Computed values

IrCo$_{19}$Y$_4$ (Immm, #71)
functional: r²SCAN with spin-orbit coupling in second variation
orbital moment m$_L$ of the most magnetic atom calculated with r²SCAN: 0.096 Bohr magnetons